formula; space group; system; method; median τ of heat-carrying phonons along the direction of lowest κ [ps]
CaB2O4; No. 60; for T = 300 K; r2SCAN; 4.1